| compound | space group | system | theory | remark | result |
|---|---|---|---|---|---|
| CoP2 (cobalt phosphide) | P21/c | n-type carriers | r2SCAN with spin–orbit coupling | The undoped crystal's own electrons and holes change the coefficient by 10 μV/K or more up to 10¹⁹ per cm³ at 600 K and up to 10²⁰ at 900 K, and the second set's often at heavier doping and lower temperature too. Those values, of which some even have their sign reversed, hang on the gap, and on giving electrons and holes the same relaxation time. r2SCAN usually makes a gap too narrow. HSE06 gives these bands a gap of 0.77 eV | thermopower S with 1e+18 carriers/cm³ at 600 K -149 μV K⁻¹; thermopower S with 1e+19 carriers/cm³ at 600 K -553 μV K⁻¹; thermopower S with 1e+20 carriers/cm³ at 600 K -386 μV K⁻¹; thermopower S with 1e+21 carriers/cm³ at 600 K -188 μV K⁻¹ |
| NASICON-type PbTi4(PO4)6 | - | n-type carriers | HSE06 with spin–orbit coupling | The electrons are so heavy that they may hop rather than move in bands, which the calculation assumes | thermopower S with 1e+18 carriers/cm³ at 600 K -885 μV K⁻¹; thermopower S with 1e+19 carriers/cm³ at 600 K -687 μV K⁻¹; thermopower S with 1e+20 carriers/cm³ at 600 K -489 μV K⁻¹; thermopower S with 1e+21 carriers/cm³ at 600 K -291 μV K⁻¹ |
| Pb2CdO2Cl2 | C2/m | n-type carriers | r2SCAN with spin–orbit coupling | - | thermopower S with 1e+18 carriers/cm³ at 600 K -578 μV K⁻¹; thermopower S with 1e+19 carriers/cm³ at 600 K -380 μV K⁻¹; thermopower S with 1e+20 carriers/cm³ at 600 K -191 μV K⁻¹; thermopower S with 1e+21 carriers/cm³ at 600 K -47 μV K⁻¹ |
| InAsSe | Pnma | holes | HSE06 with spin–orbit coupling | - | thermopower S with 1e+18 carriers/cm³ at 600 K 633 μV K⁻¹; thermopower S with 1e+19 carriers/cm³ at 600 K 435 μV K⁻¹; thermopower S with 1e+20 carriers/cm³ at 600 K 247 μV K⁻¹; thermopower S with 1e+21 carriers/cm³ at 600 K 84 μV K⁻¹ |
| SbS | P-3m1 | electrons | HSE06 with spin–orbit coupling | - | thermopower S with 1e+18 carriers/cm³ at 600 K -34 μV K⁻¹; thermopower S with 1e+19 carriers/cm³ at 600 K -40 μV K⁻¹; thermopower S with 1e+20 carriers/cm³ at 600 K -43 μV K⁻¹ |
| HfS2 (hafnium sulfide) | Fd-3m | holes | r2SCAN with spin–orbit coupling | The undoped crystal's own electrons and holes change the coefficient by 10 μV/K or more up to 10¹⁸ per cm³ at 900 K, and the second set's often at heavier doping and lower temperature too. Those values hang on the gap, and on giving electrons and holes the same relaxation time. r2SCAN usually makes a gap too narrow. HSE06 gives these bands a gap of 1.37 eV | thermopower S with 1e+18 carriers/cm³ at 600 K 654 μV K⁻¹; thermopower S with 1e+19 carriers/cm³ at 600 K 458 μV K⁻¹; thermopower S with 1e+20 carriers/cm³ at 600 K 268 μV K⁻¹; thermopower S with 1e+21 carriers/cm³ at 600 K 122 μV K⁻¹ |
| C3H4LiN7O | P-1 | holes | r2SCAN with spin–orbit coupling | - | thermopower S with 1e+18 carriers/cm³ at 600 K 766 μV K⁻¹; thermopower S with 1e+19 carriers/cm³ at 600 K 568 μV K⁻¹; thermopower S with 1e+20 carriers/cm³ at 600 K 368 μV K⁻¹; thermopower S with 1e+21 carriers/cm³ at 600 K 163 μV K⁻¹ |
| Sr2Sb2O2Te3 | C2/m | electrons | r2SCAN with spin–orbit coupling | The undoped crystal's own electrons and holes change the coefficient by 10 μV/K or more up to 10¹⁹ per cm³ at 600 K and up to 10²⁰ at 900 K, and the second set's often at heavier doping and lower temperature too. Those values hang on the gap, and on giving electrons and holes the same relaxation time. r2SCAN usually makes a gap too narrow. HSE06 gives these bands a gap of 0.53 eV | thermopower S with 1e+19 carriers/cm³ at 600 K -386 μV K⁻¹; thermopower S with 1e+20 carriers/cm³ at 600 K -230 μV K⁻¹; thermopower S with 1e+21 carriers/cm³ at 600 K -92 μV K⁻¹ |